{"formula": "Al5BN6", "sg": "P-62m", "xc": "r²SCAN+rVV10", "conventional cell volume [Å³]": 141.5, "number of formula units Z": 1}
{"formula": "ordered Sn0.5Ge0.5O2", "sg": "P2_1/c", "xc": "rigid-ion Morse (force field)", "unit cell volume (12 atoms) [Å³]": 119.9}
{"formula": "HfAl2N3", "sg": "P6_3/mmc", "xc": "DFT-r2SCAN", "volume of the unit cell [Å³]": 266.9, "number of atoms in the cell": 24}
{"formula": "ordered Ti0.5Hf0.5O2", "sg": "F-43m", "xc": "DFT-PBEsol", "volume of the unit cell [Å³]": 641.1, "number of atoms in the cell": 24, "volume per atom [Å³]": 26.71}
{"formula": "Fe4Cu2S7", "sg": "C2", "xc": "DFT-r2SCAN", "unit cell volume (Z = 2) [Å³]": 498.9}
{"formula": "Bi2InSc3O4", "sg": "Amm2", "xc": "DFT-HSE06", "unit cell volume (Z = 2) [Å³]": 356.0, "volume per atom [Å³]": 17.80}
{"formula": "InBa2O4", "sg": "I4/mmm", "xc": "DFT (LDA)", "volume of the conventional unit cell (14 atoms) [Å³]": 224.9}
{"formula": "LiGaO2", "sg": "P41212", "xc": "MACE-MPA-0 (machine-learned potential)", "volume of the unit cell [Å³]": 187.5, "number of formula units Z": 4}
{"formula": "Cd6Zn3MgS2Te8", "sg": "P1", "xc": "DFT-PBEsol", "remark": "doubtful: it relaxed to a cell whose proportions differ from the given one's by over 8%", "unit cell volume [Å³]": 599.0, "number of formula units Z": 1, "volume per atom [Å³]": 29.95}
{"formula": "HfHg2Se4", "sg": "I-4", "xc": "DFT (LDA)", "conventional cell volume [Å³]": 374.8, "number of formula units Z": 2}
{"formula": "chalcopyrite SnZnP2", "xc": "DFT-HSE06", "volume of the unit cell [Å³]": 364.5, "number of formula units Z": 4}
{"formula": "SnSiO4", "sg": "C2/m", "xc": "DFT-r2SCAN", "unit cell volume [Å³]": 450.5, "number of formula units Z": 4, "volume per atom [Å³]": 18.77}
{"formula": "corundum-type Mg4Ta2O9", "sg": "P-3c1", "xc": "r²SCAN+rVV10", "unit cell volume (30 atoms) [Å³]": 320.4, "volume per atom [Å³]": 10.68}
{"formula": "hexagonal Li3Sb", "xc": "DFT (LDA)", "volume of the conventional unit cell [Å³]": 148.8, "number of atoms in the cell": 8, "volume per atom [Å³]": 18.60}
{"formula": "Ga2InLuO6", "sg": "R3", "xc": "MACE-MPA-0 (machine-learned potential)", "cell volume (hexagonal axes, Z = 3) [Å³]": 349.7}
{"formula": "SrHfO3", "sg": "P4mm", "xc": "r²SCAN+rVV10", "remark": "doubtful", "unit cell volume [Å³]": 68.77, "number of formula units Z": 1}
{"formula": "Al2Pt2Rh", "sg": "P-3m1", "xc": "vdW-DF3-opt1", "volume of the conventional unit cell (Z = 1) [Å³]": 75.76}
{"formula": "CdPb3Te4", "sg": "P4/mmm", "xc": "DFT-PBEsol", "unit cell volume (8 atoms) [Å³]": 255.6}
{"formula": "Al2Au3Pd2", "sg": "C2/m", "xc": "DFT-r2SCAN", "cell volume V (Z = 2) [Å³]": 221.2}
{"formula": "Li3AsO4", "sg": "I-42m", "xc": "DFT-r2SCAN", "unit cell volume [Å³]": 165.6, "number of formula units Z": 2}
{"formula": "AgPt2Sm2", "sg": "P4/mbm", "xc": "DFT-PBE", "conventional cell volume (10 atoms) [Å³]": 229.1}
{"formula": "ZnPbMg2Te4", "sg": "Pm", "xc": "PET-OMAD-S (machine-learned potential)", "conventional cell volume (8 atoms) [Å³]": 264.3}
{"formula": "GaNaGe", "sg": "P4/nmm", "xc": "DFT-r2SCAN", "unit cell volume (Z = 2) [Å³]": 128.5, "volume per atom [Å³]": 21.42}
{"formula": "Ga5N4As", "sg": "I-4m2", "xc": "DFT-PBEsol", "volume of the conventional unit cell [Å³]": 264.3, "number of formula units Z": 2}